Computed values

| Formula | Space group | Method | Result |
|---|---|---|---|
| Ta2W3CN4 | Cm | PET-MAD-S 1.6 (machine-learned potential) | conventional cell volume 209.5 Å³; number of formula units Z 2 |
| Zr₂Nb₂Pt | I4/mmm | DFT-r2SCAN | conventional cell volume (Z = 2) 190.2 Å³ |
| Ir2CuNi | I-4m2 | DFT-PBEsol | conventional cell volume 100.1 Å³; number of formula units Z 2 |
| ZnFe(CO₃)₂ | R3̄ | r²SCAN+U | conventional cell volume (hexagonal axes) 287.1 Å³; number of formula units Z 3 |
| GdIn₁₁Ge₆Te₃₅Se | P1 | r²SCAN+rVV10 | conventional cell volume 2013 Å³; number of formula units Z 1 |
| Fe₃RhO₆ | Ia3̄ | r²SCAN+U | conventional cell volume (Z = 8) 842.4 Å³; volume per atom 10.53 Å³ |
| Sc₂HfPt₃ | Immm | r²SCAN+SOC | conventional cell volume 222.6 Å³; number of formula units Z 2 |
| CrP₂ (chromium diphosphide) | P6̄m2 | DFT-PBEsol | conventional cell volume 41.83 Å³; number of formula units Z 1 |
| SrH₂S₂ | P3̄m1 | BEEF-vdW | conventional cell volume (5 atoms) 120.9 Å³ |
| orthorhombic Ag₃Sn | - | DFT-PBEsol | conventional cell volume (Z = 2) 145.3 Å³ |
| 6H-silicon carbide | - | TM | conventional cell volume 123.0 Å³; number of atoms in the cell 12 |
| Ga₂SbP | I4̄2d | DFT-PBEsol | conventional cell volume 382.3 Å³; number of formula units Z 4 |
| NbGe3 | Cmcm | DFT-r2SCAN | conventional cell volume (16 atoms) 276.6 Å³ |
| Ge₂Si | Imm2 | Tersoff (force field) | conventional cell volume (12 atoms) 260.5 Å³; volume per atom 21.71 Å³ |
| CoNiSi₂ | P4/mmm | DFT-PBEsol | conventional cell volume 42.54 Å³; number of formula units Z 1 |
| Ba₂PoTe | P4/mmm | PBEsol0 | conventional cell volume 172.4 Å³; number of atoms in the cell 4; volume per atom 43.11 Å³ |
| CuAl₂SiN₄ | P6̄m2 | PET-MAD-S 1.6 (machine-learned potential) | conventional cell volume 79.16 Å³; number of formula units Z 1 |
| LaCrSeO₆ | P3̄1c | r²SCAN+U | conventional cell volume 225.5 Å³; number of atoms in the cell 18 |
| Sc₃PtGa₂Al₃ | P6̄2m | AM05 | conventional cell volume (9 atoms) 156.1 Å³ |
| Ag₂HgBr₄ (silver tetrabromomercurate) | I4̄ | HSEsol | conventional cell volume (Z = 2) 434.6 Å³ |
| Nb₃Ir | Pm3̄n | DFT-PBE | conventional cell volume 137.9 Å³; number of formula units Z 2 |
| PbZr₁₅O₃₂ | P1 | DFT-r2SCAN | conventional cell volume 570.7 Å³; number of atoms in the cell 48 |
| NaZn₄Bi₂ | R3̄m | DFT-PBEsol | conventional cell volume (hexagonal axes) 473.0 Å³; number of atoms in the cell 21; volume per atom 22.52 Å³ |
| NiAs-type titanium monoselenide | P6₃/mmc | DFT-PBE | conventional cell volume (4 atoms) 68.93 Å³ |